crystal	space group	functional	result
tetragonal CaCo2SiP	I4mm	DFT-HSE06	cell volume V (Z = 2) 139.4 Å³
monoclinic BaGe3Te4	Pm	DFT-r2SCAN	volume of the conventional unit cell 260.6 Å³; number of atoms in the cell 8; volume per atom 32.58 Å³
tetragonal MgCd2Sn2Te5	I-4m2	AM05	volume of the unit cell 766.6 Å³; number of atoms in the cell 20
orthorhombic Ga2Al2AsSb3	Fmm2	DFT-r2SCAN	cell volume 880.5 Å³; number of atoms in the cell 32